Calculated properties

At the HISS level, orthorhombic V₂IrRh in Cmmm (+5.4% shear strain between [100] and [001]) shows a DOS within ~0.2 eV of EF of 0.159 states/eV per atom.
At the HSE06 hybrid DFT level, Rb4Cu2BiSb in Amm2 shows a calculated band-gap energy of 1.44 eV.
At the r2SCAN meta-GGA level, the (001) surface of orthorhombic Tc₃Ge₂As in P2₁2₁2₁ (remark: on the Tc side of (001), O next to Tc, H to Ge) shows an energy barrier for H₂O dissociation from the molecularly adsorbed state (r²SCAN) of 0.75 eV.
At the HSE06+SOC level, cubic HfS₂ in Fd-3m shows a Seebeck coefficient at zero doping and 900 K with 1/τ(E) ∝ DOS(E) of -704 μV K⁻¹.
According to r²SCAN+rVV10, cubic Fr₂TlYI₆ in Fm-3m has an energy above the convex hull of 41 meV per atom, a density ρ of 5.02 g cm⁻³ and an energy of formation including the spin-orbit interaction of -1.455 eV per atom.
According to r2SCAN meta-GGA, BaCaIr2N2 in P-4m2 has a size of the Ca NMR quadrupolar coupling CQ of 0.338 MHz, a highest Ca NQR frequency of 0.072 MHz, an EFG tensor eigenvalue Vzz for N of -4.70 ×10²¹ V/m², an asymmetry parameter η of the N EFG tensor of 0.01, a size of the N NMR quadrupolar coupling CQ of 2.32 MHz and a highest N NQR frequency of 1.74 MHz.
At the r2SCAN meta-GGA level, orthorhombic Ba₂Zn₅Sn₃ in Ibam shows an average Ba Bader charge of 1.23 e, an average Zn Bader charge of -0.14 e and an average Sn Bader charge of -0.59 e.
At the r²SCAN+rVV10 level, Ir(111) on 4H-structured SiC(11−20) (remark: this method failed its lab check) shows a work of separation (WoS) of 3.59 J/m2, a work of adhesion Wad (at most 2γ_metal) of 3.59 J/m2 and a contact angle θ of 76 degrees.
According to r2SCAN meta-GGA, half-Heusler ScAuSn in F-43m has a nearest-neighbour bond length d(Au–Sn) of 2.80 Å and a nearest-neighbour bond length d(Sc–Au) of 2.80 Å.
According to r²SCAN+U, double perovskite Ba₂MnMoO₆ in Fm-3m has a separation of the two highest valence bands in the VBM spin channel of 0.04 eV.
According to HSE06 hybrid DFT, zinc on the aluminum site (site 1 of 5) in tetragonal Sr₂AuAl₇ in P4mm (1 in 28) has a DOS within ~0.4 eV of EF of 0.257 states/eV per atom.
According to r²SCAN+rVV10, cinnabar-type HgO (at 300 K) has a median mean free path (MFP) of heat-conducting phonons of 6.0 nm, a median vg of heat-carrying phonons of 1.1 km s⁻¹ and a median lifetime of heat-carrying phonons of 5.9 ps.
According to r²SCAN+SOC, WMnRu2 in Fm-3m has a manganese orbital moment m_orb for S ∥ a of 0.017 μ_B and a ruthenium orbital moment m_orb for S ∥ a of 0.011 μ_B.
At the r²SCAN+U level, monoclinic CrTi₂F₉ in C2 shows an energy above the convex hull of 13 meV per atom and a density ρ of 2.98 g cm⁻³.
At the r2SCAN meta-GGA level, SrZn2InSn in I4mm shows a reflectivity at 450 nm of 59 %, a reflectivity at 550 nm of 58 %, a reflectivity at 633 nm of 54 % and a reflectivity at 650 nm of 53 %.
According to HSE06 hybrid DFT, a neutral missing phosphorus atom in triclinic MnVP₂O₈F₂ in P-1 (28-atom cell) (remark: doubtful) has a calculated width of the largest electronic gap close to EF of 1.111 eV, a calculated energy gap between occupied and unoccupied states of 1.099 eV, a total spin moment ms of the cell of 3 μ_B and a highest spin moment of any atom of 2.460 μ_B.
According to r2SCAN meta-GGA, monoclinic CaN in C2/m (at 600 K) has a 100 × F_cubic/F_harmonic at classical thermal displacements of 28.
According to PET-MAD-S 1.6 (machine-learned potential), monoclinic Ba₆S₅Te in C2/m has a lowest zone-center optical phonon frequency (negative if imaginary) of 62.53 cm-1.
According to r2SCAN meta-GGA, cubic Ti₆RhZn in Pm-3 has a mean-field ordering temperature of 195 K and a ΘCW of 195 K.
At the r²SCAN+U+rVV10 level, triclinic KCr₂F₁₂ in P-1 shows a formation energy per atom of -2.32 eV per atom.
According to DFT (PBEsol), a neutral missing niobium atom (site 1 of 4) in cubic Nb₁₅Ru in Pm-3m (32-atom cell) has a DOS within ~0.4 eV of EF of 1.181 states/eV per atom.
At the HSE06+SOC level, electrons in the conduction band of orthorhombic BaMgS₂ in Pmmn shows a (PF/τ)_max (300 K) of 3.2 ×10¹⁰ W/(m K² s), a (PF/τ)_max (600 K) of 9.1 ×10¹⁰ W/(m K² s) and a (PF/τ)_max (900 K) of 22 ×10¹⁰ W/(m K² s).
According to r²SCAN+rVV10, cubic Fe(100) with a tetragonal TaMoN(001) overlayer has a work of interfacial separation of 2.51 J/m2, a minimum interfacial distance of 1.95 Å and a work function of TaMoN minus that of Fe of -0.838 eV.
At the r²SCAN+rVV10 level, LiBe5(NO2)F12 in P1 shows a magnetic moment of 0.00 Bohr magnetons per atom.